Computed values

GaGeHSr (P3m1, #156) by r2SCANh -> theoretical minimum direct energy gap 1.39 eV, crystallographic density D_x 5.02 g/cm3, signed distance to the hull of all other phases (positive above) -57 meV/atom
La2TiRuO6 (P4/mmm) by r2SCAN+rVV10 -> DOS within ~0.2 eV of E_F 0.225 states/eV per atom
AgMgN (Pnma, #62), (010) facet, 3.6 Å slab by DFT (PBEsol) -> mean nearest-neighbour (NN) spacing 2.111 Å, film thickness t from the outermost nuclear positions 2.691 Å, shortest nearest-neighbor distance 2.041 Å
CaSnSr (Pnma, #62) by DFT (r2SCAN) -> crystallographic density D_x 3.90 g/cm3, signed distance to the hull of all other phases (positive above) -36 meV/atom, cohesive energy E_c 3.19 eV atom⁻¹
GeSi3Ta2 (P4mm, #99) by PET-MAD-S 1.6 (machine-learned potential) -> cell volume per atom 15 Å³/atom
MnS4Sn3 (Pmn2_1, #31) by DFT (r2SCAN) -> theoretical band gap 0.6 eV
H5KMnNa2 (I4/mcm, #140) by DFT (r2SCAN) -> site magnetic moment (max.) 3.35 μ_B, magnetic polarization J 0.00 T, min(E_non-FM) − E_FM -59 meV per magnetic atom
Pd (Fm-3m), +2.25% shear strain between [110] and [001] by EAM (force field) -> strain-induced change in total energy 1.663 meV/atom, τ 1.603 GPa
GeSn2N4 (P21/m) by DFT (LDA) -> average electron effective mass 0.13 m_0
AuF6Hg2Sb (P312, #149) by r2SCAN+rVV10 -> crystallographic density D_x 8.96 g/cm3, cohesive energy E_c 3.13 eV atom⁻¹, density of states at the Fermi level 0.07 per eV per atom
CuSb3Zr5 (P6_3/mcm, #193), (10-10) facet by DFT (r2SCAN) -> γ_surf 1.2 J m-2
Au2InLa2 (P4/mbm, #127) by DFT (r2SCAN) -> crystallographic density D_x 9.77 g/cm3, signed distance to the hull of all other phases (positive above) -19 meV/atom, cohesive energy E_c 4.32 eV atom⁻¹, density of states at the Fermi level 0.68 per eV per atom
Cl8MnNa6 (Fm-3m, #225) by r2SCAN+U (remark: the magnetic order is undecided) -> site magnetic moment (max.) 4.52 μ_B, magnetic polarization J 0.00 T, min(E_non-FM) − E_FM 0.0 meV per magnetic atom
F13K3Ti2V2 (I4/mmm, #139) by r2SCAN+U -> site magnetic moment (max.) 2.23 μ_B, magnetic polarization J 0.00 T, min(E_non-FM) − E_FM -23 meV per magnetic atom
S4SnTi5 (P-6m2, #187) by DFT (PBE) -> shear modulus 69 GPa, E-modulus 174 GPa
SmIn4Te5 (R-3m) by DFT (r2SCAN) -> crystallographic density D_x 6.35 g/cm3, signed distance to the hull of all other phases (positive above) 82 meV/atom, density of states at the Fermi level 0.39 per eV per atom
BiCuOSe (P4/nmm, #129), at 5 GPa by DFT (PBEsol) -> lowest optical-branch frequency at the BZ center (negative for an imaginary mode) 65.92 cm⁻¹
δ-NTi by DFT (PBEsol) -> DOS within ~0.4 eV of E_F 0.398 states/eV per atom, G_Hill 187.8 GPa, VRH Young's modulus 466.1 GPa, elastic constant C11 606.5 GPa, elastic constant C12 146.6 GPa, elastic constant C44 163.9 GPa; vs experimental value: shear modulus = 176.2 GPa, Young's modulus = 440 GPa, C11 = 625 GPa (cubic), C12 = 165 GPa (cubic), C44 = 163 GPa (cubic)
BiCsTe2 (R-3m, #166) by r2SCAN+rVV10 -> net magnetization 0.0 μ_B/atom
Li2MnSe2 (Ibam, #72) by r2SCAN+rVV10 -> crystallographic density D_x 3.52 g/cm3, signed distance to the hull of all other phases (positive above) 39 meV/atom, cohesive energy E_c 3.61 eV atom⁻¹
LaRu2Al2B (P4/mmm) by DFT (r2SCAN) -> heat of formation -0.7 eV atom⁻¹
Al2In4P3Sb3 (P3m1, #156) by DFT (PBEsol) -> a-axis length 4.299 Å, cell length c 21.09 Å, crystallographic density D_x 4.780 g/cm3, mean nearest-neighbour (NN) spacing 2.565 Å, distance from phosphorus to the closest atom in its first coordination shell 2.361 Å, distance from P to its farthest first-shell neighbor 2.602 Å
As3SbSe3Te3 (Pm) by PBE+D3(BJ) (remark: without LO-TO splitting) -> highest phonon wavenumber at q = 0 (without LO–TO splitting) 213 cm⁻¹
Cu4NaSe4 (P6_3/mmc, #194) by DFT (r2SCAN) -> cell volume per atom 19 Å³/atom
LiN2 (P6_3/mmc, #194) by DFT (r2SCAN) -> cell volume per atom 9 Å³/atom
AgCrKO4 (P6_3, #173) by r2SCAN+rVV10 -> heat of formation -1.6 eV atom⁻¹
rocksalt CZr (Fm-3m, #225), (001) facet, 7.1 Å slab by DFT (LDA) -> DOS within ~0.2 eV of E_F 0.190 states/eV per atom
Ba2MgZnGe2 (P-4m2) by DFT (r2SCAN) -> cell volume per atom 27 Å³/atom
zincblende AlP (F-43m, #216), (001) plane strained biaxially by +1.2% by HSE06@PBE -> theoretical band gap 2.2 eV; vs experimental value: unstrained AlP (zincblende, F-43m): band gap = 2.43 eV (300 K, indirect)
NiMnS2 (Pmc21) by r2SCAN+rVV10 -> site magnetic moment (max.) 4.00 μ_B, magnetic polarization J 0.47 T, min(E_non-FM) − E_FM 40 meV per magnetic atom
P4Y5 (R-3m, #166), without spin polarization by DFT (r2SCAN) -> crystallographic density D_x 4.24 g/cm3, cohesive energy E_c 5.44 eV atom⁻¹, density of states at the Fermi level 0.366 per eV per atom
Zn2GeP2Cl2 (C2), sheet, 2 layers by MACE-MPA-0+D3(BJ) (machine-learned potential) -> cleavage energy E_cl 0.4 J m-2